{"formula": "Cs15AgPd8I16Cl32", "sg": "No. 44", "xc": "HSEsol", "net magnetization [μB per atom]": 0.00}
{"formula": "C8H11N5O4", "sg": "No. 2", "xc": "r²SCAN+rVV10", "formation energy from the elements [eV per atom]": -0.42}
{"formula": "Na2NiS2", "sg": "No. 36", "xc": "HSE06+D3", "mean atomic volume [Å^3/atom]": 17.5}
{"formula": "CaFeF5", "sg": "No. 14", "xc": "r²SCAN+U shifted to the HSE06 gap", "long-wavelength refractive index": 1.48, "high-frequency relative permittivity": 2.19, "refractive index at 589 nm": 1.50, "long-wavelength refractive-index anisotropy": 0.021, "optical birefringence at 589 nm": 0.024, "Abbe's number": 48}
{"formula": "GdCuO3", "sg": "No. 62", "case": "absolute temperature 600 K", "xc": "r2SCAN", "frequency at which the normalised accumulated lattice thermal conductivity for 100 nm crystallites reaches 50% [cm-1]": 77, "frequency at which the normalised accumulated lattice thermal conductivity for 100 nm crystallites reaches 90% [cm-1]": 258}
{"formula": "Ru4CoAl5", "sg": "No. 123", "case": "(110) slab, film thickness 4.2 Å", "xc": "r²SCAN+rVV10", "WF [eV]": 4.76}
{"formula": "Li3FeO4", "sg": "No. 31", "xc": "r²SCAN+U", "shear modulus [GPa]": 15, "modulus of elasticity [GPa]": 43}
{"formula": "NaZnPO4", "sg": "P21/c", "xc": "r2SCAN", "max. phonon frequency [cm-1]": 1161, "highest LO phonon frequency at Γ [cm-1]": 1161, "DOS-weighted average phonon frequency ω_av [cm-1]": 436, "θ_D (from mean phonon frequency) [K]": 836, "width of the largest phonon bandgap [cm-1]": 293, "vibrational energy at 0 K [meV per atom]": 81.0}
{"formula": "YAg7F12", "sg": "No. 2", "xc": "r2SCAN", "hull distance [meV per atom]": 72, "atomisation energy per atom [eV per atom]": 3.55, "mass per unit volume [g cm⁻³]": 5.78}
{"formula": "Be4AlPSe4", "sg": "No. 36", "xc": "HSE06", "calculated energy gap [eV]": 3.66}
{"formula": "FeTa2S5", "sg": "Cmcm", "xc": "r²SCAN+rVV10", "magnitude of the Fe spin magnetic moment with spin-orbit coupling [μB]": 1.98}
{"formula": "MgHf2O5", "sg": "No. 63", "case": "Li_Mg, growth conditions most conducive to defect formation", "xc": "r²SCAN with HSE06 band edges", "defect formation enthalpy with the Fermi energy at midgap [eV]": -0.17}
{"formula": "CoNi5", "sg": "No. 123", "xc": "PBEsol+DMFT at 600 K with a fixed double counting, paramagnetic", "paramagnetic DMFT band gap [eV]": 0.0, "mass enhancement m*/m from DFT+DMFT": 2.20, "DMFT Sommerfeld coefficient C_el/T per formula unit [mJ/(mol K²)]": 116.2, "largest single-axis instantaneous local moment from dynamical mean-field theory [μB]": 1.72, "maximum persistent local moment μ_loc (one Cartesian component, paramagnetic DMFT) [μB]": 1.12}
{"formula": "Ta2Fe3Ga", "sg": "No. 194", "xc": "r2SCAN", "incompressibility [GPa]": 188}
{"formula": "NaBi", "sg": "No. 123", "xc": "PBEsol+SOC", "bulk resistivity at room temperature [μΩ·cm]": 22.0}
{"formula": "YSc2Au6", "sg": "No. 12", "xc": "r2SCAN", "Fermi-level DOS including spin-orbit effects [per eV per atom]": 0.43}